With r²SCAN, we obtain for Hf<sub>3</sub>Zr<sub>3</sub>IrSb<sub>2</sub> [P-62m] a shortest Hf–Ir bond length of 2.66 angstrom and a shortest Zr–Sb bond length of 3.00 angstrom.

With r2SCAN+rVV10, we obtain for Y<sub>4</sub>SbAsTe<sub>2</sub> [P2/m] a shortest Y–As bond length of 2.89 angstrom, a shortest Y–Sb bond length of 3.00 angstrom and a shortest Y–Te bond length of 3.08 angstrom.

With r²SCAN, we obtain for CaRh<sub>2</sub>In<sub>2</sub> [P4/mbm] a shortest Rh–In bond length of 2.75 angstrom and a shortest Ca–Rh bond length of 2.96 angstrom.

Calculations on Sc<sub>2</sub>WO<sub>6</sub> [P321] with r²SCAN yield a shortest W–O bond length of 1.91 angstrom and a shortest Sc–O bond length of 2.06 angstrom.

With r2SCAN+rVV10, we obtain for C16H13NO5 [P-1] a shortest C–H bond length of 1.08 angstrom, a shortest C–O bond length of 1.22 angstrom, a shortest O–N bond length of 1.23 angstrom and a shortest C–C bond length of 1.36 angstrom.

Calculations on SrMg<sub>11</sub>Al [C2/m] with r²SCAN yield a shortest Mg–Al bond length of 2.93 angstrom, a shortest Mg–Mg bond length of 2.93 angstrom and a shortest Sr–Mg bond length of 3.66 angstrom.

With r2SCAN+rVV10, we obtain for C<sub>19</sub>H<sub>16</sub>FeOS [P1] a shortest H–C bond length of 1.08 angstrom, a shortest C–O bond length of 1.35 angstrom, a shortest C–C bond length of 1.37 angstrom, a shortest C–S bond length of 1.72 angstrom and a shortest Fe–C bond length of 2.02 angstrom.

Calculations on MnRh4AuGa2 [P4/mmm] with r²SCAN yield a shortest Mn–Rh bond length of 2.61 angstrom, a shortest Rh–Ga bond length of 2.61 angstrom and a shortest Rh–Au bond length of 2.68 angstrom.

Calculations on K3TlPu2S6 [C2/m] with r2SCAN+rVV10 yield a shortest Pu–S bond length of 2.71 angstrom, a shortest K–S bond length of 3.01 angstrom and a shortest Tl–S bond length of 3.07 angstrom.

With r²SCAN, we obtain for Gd<sub>3</sub>PdAl<sub>3</sub>Ge<sub>2</sub> [P-62m] a shortest Pd–Al bond length of 2.68 angstrom, a shortest Al–Ge bond length of 2.77 angstrom and a shortest Gd–Pd bond length of 2.91 angstrom.

With r2SCAN+rVV10, we obtain for Cs<sub>2</sub>TlMg<sub>2</sub>Br<sub>7</sub> [I4/mmm] a shortest Mg–Br bond length of 2.63 angstrom, a shortest Cs–Br bond length of 3.60 angstrom and a shortest Tl–Br bond length of 3.66 angstrom.

With r2SCAN+rVV10, we obtain for FrCu<sub>2</sub>Cl<sub>3</sub> [Cmcm] a shortest Cu–Cl bond length of 2.30 angstrom and a shortest Fr–Cl bond length of 3.53 angstrom.

Calculations on Cu<sub>2</sub>ZnSiSe<sub>3</sub>S [Cm] with r²SCAN yield a shortest Si–S bond length of 2.17 angstrom, a shortest Cu–S bond length of 2.26 angstrom, a shortest Si–Se bond length of 2.30 angstrom and a shortest Zn–S bond length of 2.38 angstrom.

Calculations on tinaksite (K<sub>2</sub>NaCa<sub>2</sub>TiSi<sub>7</sub>O<sub>19</sub>(OH)) with r²SCAN yield a shortest H–O bond length of 0.98 angstrom, a shortest Si–O bond length of 1.57 angstrom, a shortest Ti–O bond length of 1.85 angstrom, a shortest Ca–O bond length of 2.23 angstrom, a shortest Na–O bond length of 2.23 angstrom and a shortest K–O bond length of 2.75 angstrom.

Calculations on YbAuSb [P6<sub>3</sub>mc] with r²SCAN yield a shortest Au–Sb bond length of 2.79 angstrom and a shortest Yb–Au bond length of 3.05 angstrom.

Calculations on NaVO(PO4) [Pnma] with r2SCAN+U yield a shortest P–O bond length of 1.53 angstrom, a shortest V–O bond length of 1.65 angstrom and a shortest Na–O bond length of 2.24 angstrom.